| crystal | space group | functional | remark | result |
|---|---|---|---|---|
| HfZrSn2As2 | P4mm, no. 99 | DFT (PBEsol) | - | unit-cell volume 125.9 Å³; number of formula units Z 1 |
| Y2AsN3 | Cm, no. 8 | r2SCAN meta-GGA | - | unit-cell volume 171.8 Å³; number of formula units Z 2 |
| WN (tungsten mononitride) | P63mc, no. 186 | r2SCAN meta-GGA | - | unit-cell volume 46.72 Å³; number of atoms in the cell 4; volume per atom 11.68 Å³ |
| FeNiB2 | Pmn21 | DFT (PBE) | - | volume of the unit cell 63.26 Å³; number of atoms in the cell 8 |
| L10 FeCo | P4/mmm | HISS | - | cell volume 23.59 Å³; number of atoms in the cell 2 |
| FeSc7W12O48 | P1, no. 1 | r2SCAN meta-GGA | - | unit-cell volume (68 atoms) 1233 Å³; volume per atom 18.13 Å³ |
| Th2AsTeCl3 | Cmcm, no. 63 | r²SCAN+rVV10 | - | unit cell volume (28 atoms) 720.2 Å³ |
| CuInGaTe4 | P222 | r2SCAN meta-GGA | - | unit-cell volume (7 atoms) 220.1 Å³ |
| BaSrHfPtO6 | Cm | MACE-MPA-0 (machine-learned potential) | - | unit-cell volume 275.4 Å³; number of formula units Z 2 |
| KC | F-43m | DFT (PBEsol) | doubtful | unit cell volume 260.5 Å³; number of atoms in the cell 8 |
| ordered CdHf0.5Zr0.5N2 | Cmmm, no. 65 | r2SCAN meta-GGA | - | volume of the unit cell (16 atoms) 199.3 Å³ |
| Hf4CN3 | Pm-3m, no. 221 | DFT-LDA | - | cell volume (8 atoms) 90.73 Å³ |
| Y2InP | R-3m | SG4 | - | volume of the conventional unit cell (hexagonal axes) 303.0 Å³; number of formula units Z 3 |
| ZrTi3C2Se2 | P3m1, no. 156 | PET-OMat-S (machine-learned potential) | - | cell volume V 114.3 Å³; number of formula units Z 1 |
| TiSiO4 (titanium orthosilicate) | Cmmm, no. 65 | r2SCAN meta-GGA | - | unit-cell volume 109.1 Å³; number of atoms in the cell 12 |
| ordered InP0.25As0.5Sb0.25 | Pmm2, no. 25 | PET-OMat-S+D3(BJ) (machine-learned potential) | - | unit-cell volume 234.2 Å³; number of atoms in the cell 8; volume per atom 29.27 Å³ |
| ordered GaSn0.5Ge0.5Se | R3m, no. 160 | SCAN+rVV10 | - | conventional cell volume (hexagonal axes, 18 atoms) 471.8 Å³; volume per atom 26.21 Å³ |
| 1T-palladium ditelluride | - | r²SCAN+D3 | - | unit cell volume 72.93 Å³; number of atoms in the cell 3 |
| AlCrS3 | P3m1, no. 156 | r²SCAN+rVV10 | - | cell volume (Z = 1) 96.30 Å³ |
| AlB2-type tungsten diboride | - | r2SCAN meta-GGA | - | volume of the unit cell (3 atoms) 26.31 Å³ |
| Li2La2Si3O10 | I4/mmm, no. 139 | DFT (PBEsol) | - | cell volume V (Z = 2) 349.1 Å³ |
| double perovskite Cs2AgInBr6 | Fm-3m | DFT (PBE) | - | cell volume 1409 Å³; number of atoms in the cell 40 |
| Ba2LaAg6 | P6/mmm, no. 191 | r2SCAN meta-GGA | - | volume of the conventional unit cell (Z = 1) 250.1 Å³; volume per atom 27.78 Å³ |
| Si4CGe3 | Cm, no. 8 | HSE06 hybrid DFT | - | conventional cell volume (16 atoms) 291.2 Å³ |
| SrCaPb | Pnma | r2SCAN meta-GGA | - | conventional cell volume 428.8 Å³; number of atoms in the cell 12 |
| Ca2Cd5 | Ibam | r2SCAN meta-GGA | - | unit cell volume (Z = 4) 705.0 Å³; volume per atom 25.18 Å³ |
| In3AlN4 | Pm, no. 6 | r2SCAN meta-GGA | - | unit-cell volume 113.5 Å³; number of formula units Z 1; volume per atom 14.18 Å³ |
| PtAgF4 | C2/m | AM05 | - | conventional cell volume 184.5 Å³; number of atoms in the cell 12; volume per atom 15.38 Å³ |
| CaPt2AlSn | P4/nmm, no. 129 | r2SCAN meta-GGA | - | conventional cell volume 203.3 Å³; number of atoms in the cell 10; volume per atom 20.33 Å³ |
| MgFe2F6 | C2/m, no. 12 | r²SCAN+U | - | volume of the conventional unit cell (Z = 4) 424.8 Å³ |
| CrVO3 | R-3, no. 148 | r2SCAN meta-GGA | - | cell volume V (hexagonal axes) 294.3 Å³; number of atoms in the cell 30 |
| Ta4InC2As | P-6m2 | HSE06 hybrid DFT | - | cell volume V (Z = 1) 118.3 Å³ |